Calculated properties

r2SCAN+SOC gives GaPd2Sr (#166) a conventional cell volume (hexagonal axes) of 263.9 Å³ and a number of formula units Z of 3. r²SCAN gives Zn2Cd5Se3Te4 (#160) a cell volume V (hexagonal axes, 42 atoms) of 1282 Å³.